DFT results

According to DFT-r2SCAN, Fe$_2$Ba$_2$OS$_2$F$_2$ [#139] has a net magnetic moment μ of 0.00 μB per atom.
At the vdW-DF-C09 level, the NiCoFe$_3$ (110) surface [#99] (6.9 Å film) shows a net magnetic moment μ of 2.02 μB per atom.
At the DFT-r2SCAN level, InAu$_2$Ba$_5$ [#140] shows a net magnetic moment μ of 0.04 μB per atom.
At the LDA+U level, gamma-Ni$_2$SiO$_4$ shows a net magnetic moment μ of 0.57 μB per atom.
At the r2SCAN+U+rVV10 level, TiTl$_2$CsI$_6$ [#1] shows a net magnetic moment μ of 0.10 μB per atom.
According to DFT-r2SCAN, CeCuGeH [P-3m1] has a net magnetic moment μ of 0.00 μB per atom.
At the HSEsol level, PtFe$_2$W [#119] shows a net magnetic moment μ of 0.98 μB per atom.
According to r2SCAN+U, PuCeNa$_2$Br$_8$ [#10] has a net magnetic moment μ of 0.50 μB per atom.
According to r2SCAN+rVV10, Pu$_2$AgKCl$_8$ [#10] has a net magnetic moment μ of 0.00 μB per atom.
According to DFT-r2SCAN, Ba$_5$P [#12] has a net magnetic moment μ of 0.00 μB per atom.
At the DFT-r2SCAN level, TbNi2Si3 [I4/mmm] (remark: 4f moments left out; the magnetic order is undecided) shows a net magnetic moment μ of 0.07 μB per atom.
According to BEEF-vdW, VZr$_2$S$_4$Te$_2$ [#8] (+4.5% shear strain between [010] and [001]) has a net magnetic moment μ of 0.14 μB per atom.
According to r2SCAN+rVV10, Ce$_2$LaK$_3$Se$_6$ [#12] has a net magnetic moment μ of 0.00 μB per atom.
At the r2SCAN+U level, TaCrSr$_2$O$_6$ [#225] shows a net magnetic moment μ of 0.00 μB per atom.
According to vdW-DF-cx+U, PdGdSb [#216] has a net magnetic moment μ of 2.33 μB per atom.
According to r2SCAN+rVV10, MgBi$_2$Te$_4$ [#227] has a net magnetic moment μ of 0.00 μB per atom.